Task: estimate the r2SCAN result for the (110) surface plane of manganese zinc carbide (Mn3ZnC) [Pm-3m] (outermost layer half a plane of Mn, subsurface MnZnC).
Answer: tensile surface stress averaged over directions 1.3 N/m

Q: What does r2SCAN give for inverse spinel Fe3O4 (110) (outermost layer half a plane of FeO2, subsurface Fe2O2)?
A: The tensile surface stress averaged over directions is -0.6 N/m.

Q: What does r2SCAN give for the (110) surface of Ni5O6 [C2/m] (ending in O over Ni)?
A: The tensile surface stress averaged over directions is 0.7 N/m.

Task: estimate the r2SCAN result for orthorhombic Ca2Si (101) [Pnma] (outermost layer CaSi, subsurface Ca).
Answer: tensile surface stress averaged over directions 0.0 N/m

Q: What does r2SCAN give for the (101) surface plane of copper niobium oxide (Cu3NbO4) [I-42m] (outermost layer half a plane of Cu, subsurface O)?
A: The tensile surface stress averaged over directions is -0.7 N/m.

Task: estimate the r2SCAN result for the (111) surface plane of Ca-Be compound CaBe13 [Fm-3c] (outermost layer half a plane of Ca, subsurface 3 Be).
Answer: tensile surface stress averaged over directions 0.6 N/m

Q: What does r2SCAN give for the (111) surface of Au2PdIn [P4/mmm] (ending in Au2PdIn over Au2PdIn)?
A: The tensile surface stress averaged over directions is 3.2 N/m.

Q: What does r2SCAN give for the (010) surface of Y3GaO [Cmcm] (ending in half a plane of O over Y)?
A: The tensile surface stress averaged over directions is -0.1 N/m.

Task: estimate the r2SCAN result for the (100) surface plane of U-Au-In compound UAu2In [Fm-3m] (outermost layer half a plane of Au, subsurface UIn).
Answer: tensile surface stress averaged over directions 0.2 N/m

Q: What does r2SCAN give for Ca2Sb2O2Se3 (100) [C2/m] (outermost layer half a plane of Se, subsurface Ca)?
A: The tensile surface stress averaged over directions is 0.0 N/m.

Task: estimate the r2SCAN result for the (10-10) surface plane of Sr-Hg compound SrHg3 [P6_3/mmc] (outermost layer 2 Hg, subsurface Hg).
Answer: tensile surface stress averaged over directions 0.5 N/m

Task: estimate the r2SCAN result for the (20-1) surface of jeppeite (K2Ti6O13) [C2/m] (ending in K (out of KO) over O, O (out of KO) and Ti).
Answer: tensile surface stress averaged over directions 0.5 N/m

Q: What does r2SCAN give for the (201) surface plane of Pr-Ni-Cd compound Pr2Ni2Cd [P4/mbm] (outermost layer Ni, subsurface Pr)?
A: The tensile surface stress averaged over directions is 0.7 N/m.

Task: estimate the r2SCAN result for the (110) surface plane of Rh-Mn-Ga compound Rh2MnGa [Fm-3m] (outermost layer Rh2MnGa, subsurface Rh2MnGa).
Answer: tensile surface stress averaged over directions 2.7 N/m

Q: What does r2SCAN give for the (110) surface plane of Np-Co-In compound Np2Co2In [P4/mbm] (outermost layer half a plane of In, subsurface Np)?
A: The tensile surface stress averaged over directions is 0.3 N/m.

Q: What does r2SCAN give for the (10-1) surface of Sc6GeS5 [C2/m] (ending in Sc6GeS5 over Sc6GeS5)?
A: The tensile surface stress averaged over directions is 1.7 N/m.